{"compound": "NaBeSb", "space_group": "P6₃/mmc, no. 194", "method": "r2SCAN meta-GGA", "unit cell volume [Å³]": 138.7, "number of atoms in the cell": 6, "volume per atom [Å³]": 23.11}
{"compound": "La₃Pt₁₃B₂", "space_group": "P6/mmm, no. 191", "method": "r2SCAN meta-GGA", "unit cell volume (18 atoms) [Å³]": 313.4}
{"compound": "L10 NiPt", "space_group": "P4/mmm", "method": "r2SCAN+rVV10", "unit cell volume [Å³]": 25.92, "number of formula units Z": 1}
{"compound": "eta-Mn3N2", "space_group": "I4/mmm", "method": "r2SCAN meta-GGA", "unit cell volume (Z = 2) [Å³]": 105.8}
{"compound": "Ta3Nb", "space_group": "Cmcm", "method": "DFT (PBEsol)", "unit cell volume (16 atoms) [Å³]": 282.5}
{"compound": "GaTi₂F₉", "space_group": "P3̄m1, no. 164", "method": "r2SCAN meta-GGA", "unit cell volume [Å³]": 174.5, "number of formula units Z": 1}
{"compound": "Ge₄SiC₅", "space_group": "Cm, no. 8", "method": "GFN1-xTB (tight binding)", "unit cell volume [Å³]": 250.4, "number of formula units Z": 2, "volume per atom [Å³]": 12.52}
{"compound": "KCaI₃", "space_group": "Pnma, no. 62", "method": "r2SCAN+rVV10", "unit cell volume [Å³]": 788.0, "number of atoms in the cell": 20}